DFT results

orthorhombic Cs2Zn3S4 (Ibam, #72) | DFT-HSE06 | theoretical band gap: 3.99 eV
triclinic (NH4)2Rb3Al4TaF22 (P1, #1) | DD-r²SCANH with spin-orbit coupling | theoretical band gap: 10.53 eV